With HSE06 + SOC, we obtain for holes in RbSr4(BO3)3 (Ama2) (remark: The holes are so heavy that they may hop rather than move in bands, which the calculation assumes) a Seebeck coefficient α for a doping density of 1e+18/cm³ at room temperature of 710 μV K⁻¹, a Seebeck coefficient α for a doping density of 1e+19/cm³ at room temperature of 512 μV K⁻¹, a Seebeck coefficient α for a doping density of 1e+20/cm³ at room temperature of 314 μV K⁻¹ and a Seebeck coefficient α for a doping density of 1e+21/cm³ at room temperature of 117 μV K⁻¹.